{"compound": "Gd2Ti2O7", "space_group": "C2/m", "method": "PBEsol", "remark": "other calculations of this phase find no net moment", "total spin moment [μB/formula unit]": 14.00}
{"compound": "triclinic NiAsO3", "space_group": "P1", "method": "r²SCAN+U+rVV10", "net magnetic moment [μB per formula unit]": 0.00}